Calculated properties

Formula	Space group	Method	Remark	Result
MgAg2Zn intermetallic	P4/mmm, No. 123	DFT (PBEsol)	-	volume of the conventional unit cell 65.09 Å³; number of formula units Z 1
Pb2Bi23MnThTeSe18S3	P1, No. 1	r²SCAN+rVV10	-	volume of the conventional unit cell (49 atoms) 1491 Å³
Cd4(SH)S3Cl	P2_1/m, No. 11	HSE06+D3	-	volume of the conventional unit cell 466.2 Å³; number of atoms in the cell 20; volume per atom 23.31 Å³
NbPt2Cu intermetallic	I4/mmm, No. 139	r2SCAN meta-GGA	-	volume of the conventional unit cell 118.6 Å³; number of formula units Z 2
Na8SF6	R-3	PET-MAD-S 1.6 (machine-learned potential)	-	volume of the conventional unit cell (hexagonal axes, Z = 3) 694.8 Å³
CuAlSi2As4	P-42c, No. 112	r2SCAN meta-GGA	-	volume of the conventional unit cell (Z = 2) 337.1 Å³
MgLaScCd intermetallic	F-43m, No. 216	DFT-LDA	-	volume of the conventional unit cell 393.2 Å³; number of atoms in the cell 16
La4CoBiSb	Amm2	HISS+SOC	-	volume of the conventional unit cell (Z = 2) 422.7 Å³; volume per atom 30.19 Å³
Mo2IrAg2Pt3 intermetallic	Pmm2, No. 25	PET-OMat-S (machine-learned potential)	-	volume of the conventional unit cell 125.6 Å³; number of atoms in the cell 8
Ca2SeTe	P4/mmm, No. 123	r2SCAN meta-GGA	-	volume of the conventional unit cell (4 atoms) 117.7 Å³
yttrium gold sulfide YAuS2	R-3m, No. 166	rev-vdW-DF2	-	volume of the conventional unit cell (hexagonal axes, Z = 3) 316.4 Å³
hafnium titanium germanide HfTiGe2	Pmma, No. 51	PET-OMat-S (machine-learned potential)	-	volume of the conventional unit cell (8 atoms) 140.8 Å³; volume per atom 17.60 Å³
TaPd3 intermetallic	Pmmn, No. 59	HSE06 hybrid DFT	-	volume of the conventional unit cell (Z = 2) 121.2 Å³
Al4As3P	Pm	PET-OMAD-S (machine-learned potential)	-	volume of the conventional unit cell 184.6 Å³; number of formula units Z 1
yttrium gallium sulfide YGaS3	Ama2, No. 40	r²SCAN+rVV10	-	volume of the conventional unit cell (20 atoms) 506.4 Å³
ZrAgZn2 intermetallic	Fm-3m, No. 225	r2SCAN meta-GGA	-	volume of the conventional unit cell 265.4 Å³; number of formula units Z 4
C15 LaPt2	Fd-3m, No. 227	MACE-MPA-0 (machine-learned potential)	-	volume of the conventional unit cell (24 atoms) 486.2 Å³; volume per atom 20.26 Å³
CrMnPt6 intermetallic	P4/mmm, No. 123	PET-OMat-S (machine-learned potential)	-	volume of the conventional unit cell 120.1 Å³; number of formula units Z 1
SiPt	I-4m2, No. 119	WC	-	volume of the conventional unit cell 62.05 Å³; number of atoms in the cell 4; volume per atom 15.51 Å³
Fe9Se10	P-1	r2SCAN meta-GGA	-	volume of the conventional unit cell (Z = 1) 415.0 Å³
Mn2GeTe4	Pnma, No. 62	r²SCAN+rVV10	-	volume of the conventional unit cell 802.8 Å³; number of formula units Z 4
TiTa5Ru6 intermetallic	P2/m, No. 10	DFT (PBEsol)	-	volume of the conventional unit cell 183.7 Å³; number of atoms in the cell 12
Al6N5P	P3m1, No. 156	DFT (PBEsol)	-	volume of the conventional unit cell 141.1 Å³; number of atoms in the cell 12
InB4Sb5	Imm2	DFT (PBEsol)	-	volume of the conventional unit cell 402.9 Å³; number of formula units Z 2; volume per atom 20.14 Å³
TaMoCo3Ni3 intermetallic	Pm, No. 6	DFT (PBEsol)	-	volume of the conventional unit cell 91.70 Å³; number of formula units Z 1; volume per atom 11.46 Å³
KBF2(OH)2	Fdd2, No. 43	r²SCAN+rVV10	-	volume of the conventional unit cell 708.5 Å³; number of formula units Z 8
MgRh6Pt intermetallic	C2/m, No. 12	DFT (PBEsol)	-	volume of the conventional unit cell 222.5 Å³; number of atoms in the cell 16
zinc nickel vanadium oxide Zn5NiV4O16	C2/m, No. 12	r2SCAN meta-GGA	-	volume of the conventional unit cell (Z = 2) 570.8 Å³
TiMoS2Se2	P-6m2, No. 187	r²SCAN+rVV10	-	volume of the conventional unit cell 119.7 Å³; number of atoms in the cell 6
bismuth oxyselenide	Fmmm, No. 69	DFT (PBEsol)	-	volume of the conventional unit cell (20 atoms) 364.7 Å³
CsVBr3	P63/mmc	r2SCAN meta-GGA	not the ground state	volume of the conventional unit cell 326.7 Å³; number of atoms in the cell 10; volume per atom 32.67 Å³
NbMo2SSe5	Cm, No. 8	rVV10	-	volume of the conventional unit cell (Z = 2) 382.6 Å³